DFT results

formula & symmetry & system & theory & remark & result \\
\hline
CuLuS₂ & P3m1 & - & DFT-HSE06 & - & calculated bandgap 2.41 eV \\
KLaTi2O6 & C2/m & +2% uniaxial strain along [010] & DFT-PBEsol & - & lowest zone-center optical phonon frequency (negative if imaginary) 27.62 cm⁻¹; one-third of the trace of the high-frequency dielectric tensor 3.746; polarization-averaged long-wavelength refractive index 1.935 \\
Cu4CdZnSn2S8 & P-42m & self-trapped hole & DFT-r2SCAN & no self-trapped carrier was found & stabilisation energy of the self-trapped state 0.00 eV \\
Nb4AuSiC2 & P-6m2 & - & PET-MAD-S 1.6 (machine-learned potential) & - & elastic stiffness coefficient c44 96.15 GPa; Poisson's ratio νH in the Hill approximation 0.331; speed of sound (longitudinal, polycrystalline) 5.707 km/s; S-wave velocity of the polycrystalline material 2.869 km/s; elastic-constant Debye temperature TD 393.8 K \\